Simulation summary

B3 In1 N2 P2 (Cm)
functional: DFT (r2SCAN)
conventional cell volume: 418.9 Å³
number of atoms in the cell: 32

Sr6S5Se (C2/m)
functional: MACE-MPA-0 (machine-learned potential)
conventional cell volume: 681.7 Å³
number of formula units Z: 2

S1 Si1 Ti1 (Pnma)
functional: DFT (r2SCAN)
conventional cell volume (12 atoms): 181.3 Å³
volume per atom: 15.11 Å³

Au1 Cu1 I4 Rb1 Tl1 (C2)
functional: r²SCAN+D3(BJ)
conventional cell volume (Z = 2): 603.4 Å³

Li2 Na1 Rb1 S2 (P4mm)
functional: DFT (PBEsol)
conventional cell volume (6 atoms): 127.6 Å³

S1 Se2 Sn5 Te2 (I4mm)
functional: r²SCAN+SOC
conventional cell volume (20 atoms): 589.5 Å³

Cu3 O8 P2 (P-1)
functional: r²SCAN+U
conventional cell volume (13 atoms): 141.0 Å³

Hf2 Pd1 Pt11 Sc2 (I4/mmm)
functional: DFT (r2SCAN)
conventional cell volume (Z = 2): 508.9 Å³

Ag1 B1 S2 (C2/c)
functional: DFT (r2SCAN)
conventional cell volume (16 atoms): 316.6 Å³

Mo1 N2 Zr1 (P-6m2)
functional: PET-OMAD-S (machine-learned potential)
conventional cell volume (4 atoms): 42.70 Å³

Al1 B5 N3 P3 (Amm2)
functional: rev-vdW-DF2
conventional cell volume (Z = 2): 293.3 Å³
volume per atom: 12.22 Å³

As2 Pt2 Sr1 (Pbcn)
functional: hybrid DFT (HSE06)
conventional cell volume (Z = 4): 438.2 Å³
volume per atom: 21.91 Å³